Simulation summary

r2SCAN meta-GGA gives Na2TiIrO6 [P2_1/c] a D_calc of 5.85 g/cm³, a crystal binding energy relative to isolated atoms of 5.02 eV per atom and a Fermi-level density of states of 0.123 per eV per atom.
r2SCAN meta-GGA predicts that Lu3Ir7B2 [R-3m] has an average volume per atom of 15.3 A^3/atom.
r2SCAN meta-GGA predicts that Mn3Co2RuAs3 [Amm2] has a D_calc of 8.19 g/cm³, a formation energy ΔEcp relative to the most competing phases of 46 meV per atom, a crystal binding energy relative to isolated atoms of 4.09 eV per atom and a Fermi-level density of states of 0.48 per eV per atom.
Experiment gives PtBr4 (Pbca) a formation enthalpy of -37.4 kcal/mol (298 K). HSE06+D3 predicts that PtBr4 [Fdd2] has an E_form of -0.14 eV per atom.
r2SCAN meta-GGA gives Am2Mo3Si4 [P2_1/c] a D_calc of 9.60 g/cm³, a formation energy ΔEcp relative to the most competing phases of 5 meV per atom, a crystal binding energy relative to isolated atoms of 4.96 eV per atom and a Fermi-level density of states of 0.49 per eV per atom.
r2SCAN+D4 predicts that SbPS2 [C2/c] has a D_calc of 3.43 g/cm³ and a formation energy ΔEcp relative to the most competing phases of 62 meV per atom.
r2SCAN+D4 predicts that Ag3SI [R3] has a magnetic moment per atom of 0.00 Bohr magnetons per atom.
In experiments on LiZnAs (F-43m), the band gap is 1.5 eV (direct). HSE06@PBE gives half-Heusler LiZnAs [F-43m] a calculated bandgap of 1.55 eV.
DFT (PBEsol) gives Hg4Te3Se [P-43m] a D_calc of 7.910 g/cm³, a nearest-neighbor distance averaged over all atoms of 2.741 angstrom, a cell length a of 6.426 angstrom, an average distance between Te and its 4 nearest neighbours of 2.812 angstrom and an average distance between Se and its 4 nearest neighbours of 2.698 angstrom.
HSE06 hybrid DFT gives double perovskite Sr2CoTeO6 a calculated bandgap of 3.16 eV.
r2SCAN meta-GGA predicts that Sc2Sb [P4/nmm] has a D_calc of 5.04 g/cm³, a crystal binding energy relative to isolated atoms of 4.43 eV per atom and a Fermi-level density of states of 0.623 per eV per atom.
r2SCAN meta-GGA predicts that Mn3Pd3Si2As [P-62m] has a magnetic moment per atom of 1.14 Bohr magnetons per atom.